Calculated properties

crystal & symmetry & system & functional & remark & result \\
\hline
Cd$_{3}$BeTe$_{4}$ & I$\bar{4}$2m, tetragonal & cadmium antisite on the tellurium site, defect formation energy minimized over growth conditions & r2SCAN+rVV10 with HSE06 band edges & - & defect formation energy of the +2 charge state for E$_{F}$ at the valence band edge 0.53 eV; defect formation energy of the +1 charge state for E$_{F}$ at the valence band edge 1.41 eV; defect formation energy of the 0 charge state for E$_{F}$ at the valence band edge 2.34 eV; defect formation energy of the -1 charge state for E$_{F}$ at the valence band edge 3.87 eV; defect formation energy of the -2 charge state for E$_{F}$ at the valence band edge 5.87 eV; defect formation energy of the -3 charge state for E$_{F}$ at the valence band edge 8.92 eV \\
CaCdAs & C2/m, monoclinic & - & GGA-PBEsol & - & CBM effective mass 0.27 m₀ \\
SrCaSi & Pnma, orthorhombic & nitrogen-on-silicon substitution & r2SCAN with HSE06 band edges & - & luminescence band width at 300 K for capture of a hole by the defect with charge 0 0.29 eV \\
In$_{2}$Ga$_{2}$S$_{3}$Se & - & 2D sheet & LDA & doubtful & E$_{vac}$ − E$_{CBM}$ 4.72 eV \\
Cs$_{2}$Zn$_{4}$V$_{4}$O$_{15}$ & C2/c, monoclinic & - & r²SCAN & - & electron effective mass along b 7.7 m₀ \\
KAu3TiSe4 & P-43m & - & r2SCAN+rVV10 & - & density-of-states mass of conduction electrons 0.18 m₀; conduction band effective density of states N$_{c}$ at 300 K 2e+18 cm^-3; CB1–CB2 separation 1.31 eV; hole eff. mass 0.56 m₀; density-of-states mass m$_{d}$* for holes 1.2 m₀; valence band effective density of states N$_{v}$ at 300 K 3.4e+19 cm^-3 \\
Ba$_{2}$GaBiO & P2$_{1}$/m, monoclinic & - & r2SCAN+rVV10 & - & gravimetric heat capacity at constant volume (298 K) 0.207 kJ/(kg K) \\
PdPt$_{3}$In & Pnma, orthorhombic & - & r²SCAN & - & lightness (L*) 83; CIELAB a* -1; b* (CIELAB color) 1; metric chroma C*$_{ab}$ 2 \\